First-principles data

| compound | symmetry | functional | remark | result |
|---|---|---|---|---|
| CdCu2SiTe4 | Fmm2 | PET-OMat-S (machine-learned potential) | - | unit-cell volume (Z = 4) 917.8 Å³ |
| HfMgO3 | Cmce | DFT (PBEsol) | - | unit-cell volume (40 atoms) 475.5 Å³ |
| BaBeSi2Te6 | C2 | HSEsol | - | unit-cell volume (20 atoms) 674.4 Å³ |
| Li3Mg5 | Im-3m | PET-MAD-S 1.6 (machine-learned potential) | - | unit-cell volume (16 atoms) 333.5 Å³; volume per atom 20.85 Å³ |
| ordered BeSn0.125Si0.875As0.5P1.5 | P1 | HSE06 hybrid DFT | - | unit-cell volume 559.7 Å³; number of atoms in the cell 32 |
| GaLa2SbTe6 | Cm | DFT-LDA | doubtful: this method may have relaxed the cell to another structure than the given one | unit-cell volume 685.8 Å³; number of atoms in the cell 20 |
| Er3RhB4 | P-6m2 | r2SCAN meta-GGA | - | unit-cell volume (Z = 1) 109.0 Å³ |
| F40GeMg7Sb8 | P1 | r2SCAN meta-GGA | - | unit-cell volume 789.6 Å³; number of formula units Z 1 |
| Hf2VSi2Ge | Cmmm | r2SCAN meta-GGA | - | unit-cell volume (12 atoms) 194.6 Å³ |
| Al2BaO4 | P6322 | rigid-ion Morse (force field) | - | unit-cell volume (14 atoms) 206.7 Å³ |
| Cd5Se2Te3 | R3m | DFT (PBE) | - | unit-cell volume (hexagonal axes) 1008 Å³; number of formula units Z 3 |
| CsGdMo2O8 | Pccm | r2SCAN meta-GGA | - | unit-cell volume 395.0 Å³; number of formula units Z 2 |
| FN3Ta2 | Amm2 | r2SCAN meta-GGA | - | unit-cell volume (72 atoms) 958.3 Å³ |
| Mg3Cd | P63/mmc | LAK | - | unit-cell volume 175.4 Å³; number of formula units Z 2; volume per atom 21.93 Å³ |
| LaLiNi | Cmcm | r2SCAN meta-GGA | - | unit-cell volume 275.8 Å³; number of formula units Z 4; volume per atom 22.98 Å³ |
| orthorhombic GdNiO3 | - | DFT (PBEsol) | - | unit-cell volume 210.2 Å³; number of atoms in the cell 20 |
| GeSe6Sn2 | P-31m | DFT-LDA | - | unit-cell volume (Z = 1) 214.5 Å³ |
| GaIn2Sb3 | Imm2 | DFT (PBEsol) | - | unit-cell volume (12 atoms) 390.4 Å³ |
| Mo2N2RuTi | Imm2 | PET-MAD-S 1.6 (machine-learned potential) | - | unit-cell volume 140.9 Å³; number of atoms in the cell 12 |
| AgAuBa10O24V6 | P-3 | r2SCAN+U | - | unit-cell volume 765.2 Å³; number of formula units Z 1; volume per atom 18.22 Å³ |
| C5PbSi4 | P3m1 | DFT-LDA | - | unit-cell volume 115.5 Å³; number of formula units Z 1 |
| ordered RbMg0.5Cd0.5As | P-4m2 | DFT-LDA | - | unit-cell volume (6 atoms) 161.2 Å³ |
| CoSi2 | C2/m | HSE03 | - | unit-cell volume 146.8 Å³; number of formula units Z 4 |
| B2NP | P3m1 | DFT (PBEsol) | - | unit-cell volume (Z = 1) 34.77 Å³; volume per atom 8.691 Å³ |
| B2Fe4MnP | I4/mcm | r2SCAN meta-GGA | - | unit-cell volume (Z = 4) 312.0 Å³ |
| BiBrO3Ti | C2/m | HSE06 hybrid DFT | - | unit-cell volume (24 atoms) 432.2 Å³; volume per atom 18.01 Å³ |
| KLa12Sn2VO24 | R3 | r2SCAN meta-GGA | - | unit-cell volume (hexagonal axes) 2084 Å³; number of atoms in the cell 120; volume per atom 17.37 Å³ |
| Na5Zr2F13 | C2/m | r2SCAN0 | - | unit-cell volume (Z = 2) 521.6 Å³; volume per atom 13.04 Å³ |
| Ga5N2P2Sb | R3m | PET-MAD-S 1.6 (machine-learned potential) | - | unit-cell volume (hexagonal axes) 537.4 Å³; number of atoms in the cell 30; volume per atom 17.91 Å³ |
| double perovskite CoMnO6Sm2 | - | PBE+U | - | unit-cell volume 233.4 Å³; number of atoms in the cell 20; volume per atom 11.67 Å³ |
| TaWCN | P3m1 | PET-OMat-S (machine-learned potential) | - | unit-cell volume 43.43 Å³; number of atoms in the cell 4; volume per atom 10.86 Å³ |
| Co8Ni3 | C2/m | r2SCAN meta-GGA | - | unit-cell volume (22 atoms) 234.7 Å³ |